Simulation summary

HfSe5 (No. 63)
functional: r2SCAN+rVV10
conventional cell volume: 624.2 Å³
number of atoms in the cell: 24

CoZr2Si2 (No. 71)
functional: MACE-MPA-0 (machine-learned potential)
conventional cell volume: 160.5 Å³
number of atoms in the cell: 10
volume per atom: 16.05 Å³

PtMgLiSb (No. 216)
functional: r2SCAN+SOC
conventional cell volume: 271.5 Å³
number of atoms in the cell: 16

Ti3Pt2NiSi3 (Imm2)
functional: PBEsol
conventional cell volume: 283.5 Å³
number of formula units Z: 2

GaFe2 (No. 65)
functional: PBEsol
conventional cell volume: 70.97 Å³
number of formula units Z: 2

Sc4YN5 (No. 71)
functional: SevenNet-l3i5+D3(BJ) (machine-learned potential)
conventional cell volume (20 atoms): 237.8 Å³

PbTiZrN2 (No. 63)
functional: PBEsol
conventional cell volume (Z = 4): 345.1 Å³

TlFeHo (No. 62)
functional: PBE
conventional cell volume (Z = 4): 258.7 Å³

Ti5Hg4 (I4/mmm)
functional: r2SCAN
conventional cell volume: 335.0 Å³
number of atoms in the cell: 18

ZnMn (No. 221)
functional: PBE
remark: not the ground state
conventional cell volume: 26.80 Å³
number of formula units Z: 1

Pb2ZnPt3 (No. 63)
functional: HSE12+SOC
conventional cell volume (24 atoms): 477.0 Å³

LaRhSiN (P4/nmm)
functional: PET-OMat-S (machine-learned potential)
conventional cell volume (8 atoms): 132.8 Å³
volume per atom: 16.60 Å³

GeTaCSn (No. 25)
functional: PBE
conventional cell volume: 79.85 Å³
number of atoms in the cell: 4
volume per atom: 19.96 Å³

InYN2 (No. 129)
functional: PBE
conventional cell volume: 111.7 Å³
number of atoms in the cell: 8

Sr6SeTe3S2 (No. 5)
functional: PBEsol
conventional cell volume: 762.7 Å³
number of atoms in the cell: 24

W32Ti24C39 (No. 160)
functional: r2SCAN
conventional cell volume (hexagonal axes, 285 atoms): 3218 Å³

LuGdO3 (No. 32)
functional: r2SCAN
conventional cell volume: 1184 Å³
number of atoms in the cell: 80
volume per atom: 14.80 Å³

TlAsF6 (R-3)
functional: PET-OMat-S (machine-learned potential)
conventional cell volume (hexagonal axes): 403.9 Å³
number of atoms in the cell: 24

Ga2AlN3 (P3m1)
functional: PET-MAD-S 1.6+D3(BJ) (machine-learned potential)
conventional cell volume (6 atoms): 65.77 Å³

CsHO (Pnma)
functional: HSE06
conventional cell volume (12 atoms): 232.6 Å³

Ti2Y2O5Se2 (No. 139)
functional: r2SCAN
conventional cell volume (22 atoms): 347.8 Å³
volume per atom: 15.81 Å³

CuRu2NbMo2 (No. 99)
functional: HSE06
conventional cell volume: 87.54 Å³
number of formula units Z: 1
volume per atom: 14.59 Å³

HfNb2C (P63/mmc)
functional: PBEsol
conventional cell volume (8 atoms): 126.1 Å³
volume per atom: 15.76 Å³

AuRh5C4 (No. 2)
functional: r2SCAN
conventional cell volume (Z = 8): 1015 Å³
volume per atom: 12.69 Å³

Ta2Os5IrB (P4/nmm)
functional: PBE
conventional cell volume: 256.9 Å³
number of formula units Z: 2

CaMg2 (P63/mmc)
functional: r2SCAN
conventional cell volume (12 atoms): 339.1 Å³

CuRh (No. 221)
functional: PET-OMat-S (machine-learned potential)
conventional cell volume: 26.19 Å³
number of formula units Z: 1
volume per atom: 13.09 Å³

cubic KCdF3 (Pm-3m)
functional: PET-MAD-S 1.6 (machine-learned potential)
conventional cell volume: 83.79 Å³
number of atoms in the cell: 5
volume per atom: 16.76 Å³

InTi2N (No. 194)
functional: r2SCAN
conventional cell volume (8 atoms): 114.5 Å³
volume per atom: 14.31 Å³

Mg30AlTiO32 (P4/mmm)
functional: r2SCAN+U
conventional cell volume (Z = 1): 597.1 Å³

W7Mo (Pm-3)
functional: PET-MAD-S 1.6 (machine-learned potential)
conventional cell volume: 129.2 Å³
number of atoms in the cell: 8

NaAsF6 (No. 146)
functional: r2SCAN
conventional cell volume (hexagonal axes, Z = 3): 363.1 Å³
volume per atom: 15.13 Å³